DFT results

orthorhombic Ba2HfS4 in Pbam, orthorhombic by r2SCAN → unit cell volume 386.5 Å³, number of formula units Z 2
cubic Y6Pt13Al4 in Im-3m, cubic by r2SCAN → unit cell volume (Z = 2) 853.3 Å³, volume per atom 18.55 Å³
beta-MoNi4 by LDA → unit cell volume 109.3 Å³, number of formula units Z 2, volume per atom 10.93 Å³
orthorhombic YPSe3 in P212121, orthorhombic by r²SCAN+rVV10 → unit cell volume (Z = 4) 492.6 Å³
orthorhombic YIrGe in Pnma, orthorhombic by r2SCAN → unit cell volume (Z = 4) 224.0 Å³
fcc platinum by RPBE → unit cell volume 63.64 Å³, number of atoms in the cell 4, volume per atom 15.91 Å³
Ti6ZnGa in P-6m2 by r2SCAN → unit cell volume 134.7 Å³, number of atoms in the cell 8
Pb2H2O2ClBr in P3m1 by SevenNet-0 (machine-learned potential) → unit cell volume 162.4 Å³, number of atoms in the cell 8
CSi3 in R3m by PBE → unit cell volume (hexagonal axes, 12 atoms) 177.7 Å³, volume per atom 14.81 Å³
MgPb4Se3Te2 in Cm by SevenNet-l3i5 (machine-learned potential) → unit cell volume (Z = 2) 611.3 Å³, volume per atom 30.57 Å³
orthorhombic TaNb3Ni12 in Immm, orthorhombic by r2SCAN → unit cell volume 385.5 Å³, number of formula units Z 2
Al2PAs in R3m by HSE06 → unit cell volume (hexagonal axes, 12 atoms) 259.5 Å³
monoclinic HfNb3Si2Ge2 in Pm, monoclinic by PET-MAD-S 1.6 (machine-learned potential) → unit cell volume 130.2 Å³, number of atoms in the cell 8
trigonal Nb2Mo2CN3 in P3m1, trigonal by r2SCAN → unit cell volume (8 atoms) 84.00 Å³
Ca2CrRuO6 in P21/c by r²SCAN+U → unit cell volume 220.8 Å³, number of formula units Z 2
Pb2CdS3 in Cmcm by PBEsol → unit cell volume 573.1 Å³, number of formula units Z 4
rhombohedral InAlSb2 in R3m, rhombohedral by PET-OMat-S (machine-learned potential) → unit cell volume (hexagonal axes) 399.1 Å³, number of formula units Z 3
tetragonal La8IrPt5 in I-4, tetragonal by r2SCAN → unit cell volume 760.8 Å³, number of formula units Z 2, volume per atom 27.17 Å³
Cs2ZnGe3Se8 in P212121 by vdW-DF3-opt2 → unit cell volume 1656 Å³, number of formula units Z 4
SiSSe in P21/c by LDA → unit cell volume (Z = 4) 278.5 Å³
tetragonal LiSrN in P42/mmc, tetragonal by rev-vdW-DF2 → unit cell volume (Z = 2) 107.6 Å³
monoclinic Ba2BeSiO2N2 in C2/m, monoclinic by r²SCAN+rVV10 → unit cell volume 899.8 Å³, number of formula units Z 8
tetragonal MoSiAs in P4/nmm, tetragonal by r2SCAN → unit cell volume 92.20 Å³, number of atoms in the cell 6
cubic CrCo3 in Pm-3m, cubic by OFR2 → unit cell volume (Z = 1) 40.24 Å³
tetragonal lead titanate by PBE+U (remark: doubtful: it relaxed to a cell whose proportions differ from the given one's by over 8%) → unit cell volume (Z = 1) 70.20 Å³
triclinic Rb4GeSi2Te6 in P1, triclinic by r2SCAN → unit cell volume (Z = 1) 515.6 Å³
trigonal MnNb3Se8 in P-3m1, trigonal by r²SCAN+rVV10 → unit cell volume (12 atoms) 268.3 Å³
Ca2BiAt in R-3m by r²SCAN+rVV10 → unit cell volume (hexagonal axes, 12 atoms) 436.3 Å³
triclinic LiMnH4P4O14 in P-1, triclinic by r²SCAN+U+rVV10 → unit cell volume (Z = 1) 249.1 Å³
rhombohedral ScAl5N6 in R3, rhombohedral by PBEsol → unit cell volume (hexagonal axes) 397.7 Å³, number of formula units Z 3, volume per atom 11.05 Å³
monoclinic Zn2In2Se5 in Pm, monoclinic by r²SCAN+rVV10 → unit cell volume (18 atoms) 456.1 Å³
kesterite copper cadmium tin sulfide by r2SCAN → unit cell volume (Z = 2) 338.6 Å³